Computed values

We ran r²SCAN+rVV10 on monoclinic ZnCd3S2Se2 in Cm, no. 8 and found that its enthalpy of formation is -0.78 eV/atom. We ran r2SCAN meta-GGA on cubic TlCa2K in Fm-3m, no. 225 and found that its enthalpy of formation is -0.17 eV/atom. When orthorhombic TiUO5 in Pbcm, no. 57 is calculated with HSE06+D3, the enthalpy of formation is -3.01 eV/atom. We ran r2SCAN meta-GGA on monoclinic LuRbCs2F6 in P21/c, no. 14 and found that its enthalpy of formation is -3.56 eV/atom. When Nb2TaCN2 in P3m1 is calculated with PET-MAD-S 1.6 (machine-learned potential), the enthalpy of formation is -1.08 eV/atom. When tetragonal InBa2O3Cl in P4/nmm, no. 129 is calculated with r2SCAN meta-GGA, the enthalpy of formation is -2.59 eV/atom. We ran r2SCAN meta-GGA on tetragonal CuCo2MnC in P4/mmm, no. 123 and found that its enthalpy of formation is 0.14 eV/atom. We ran r2SCAN meta-GGA on orthorhombic Al5Ba2 in Cmcm, no. 63 and found that its enthalpy of formation is -0.25 eV/atom.